Q: What does r²SCAN give for Sc₆RuOsAl (space group No. 71)?
A: The unit-cell volume is 751.7 Å³ and the number of formula units Z is 4.

Task: estimate the GGA-PBEsol result for α-P₄S₃.
Answer: volume of the conventional unit cell 1376 Å³ and number of formula units Z 8

Task: estimate the GGA-PBEsol result for Th3P4-type Ti₃N₄ (space group No. 220).
Answer: unit cell volume (Z = 4) 241.8 Å³ and volume per atom 8.637 Å³

Task: estimate the PET-OMAD-S (machine-learned potential) result for In5NAs4 (space group R3m).
Answer: unit-cell volume (hexagonal axes) 765.9 Å³ and number of formula units Z 3

Task: estimate the SG4 result for MoIr₃Al₂ (space group No. 123).
Answer: unit-cell volume (Z = 1) 82.46 Å³

Task: estimate the r²SCAN result for Pt₅PdCu₄ (space group No. 123).
Answer: cell volume V (Z = 1) 137.9 Å³

Task: estimate the r²SCAN result for WSiC₂ (space group No. 186).
Answer: conventional cell volume (8 atoms) 93.24 Å³

Q: What does HSE give for Ba5Re3O11 (space group Immm)?
A: The unit cell volume is 563.9 Å³ and the number of formula units Z is 2.

Q: What does r²SCAN give for BaCa3S4 (space group Cmmm)?
A: The volume of the conventional unit cell is 411.2 Å³ and the number of formula units Z is 2.

Task: estimate the r²SCAN result for Zr₂AgCd (space group No. 123).
Answer: unit cell volume (Z = 1) 83.20 Å³

Q: What does r²SCAN give for Y8Al3AsO19 (space group P21)?
A: The cell volume is 817.8 Å³ and the number of formula units Z is 2.

Task: estimate the PET-MAD-S 1.6 (machine-learned potential) result for InAlAsSb (space group No. 160).
Answer: volume of the unit cell (hexagonal axes) 343.4 Å³ and number of atoms in the cell 12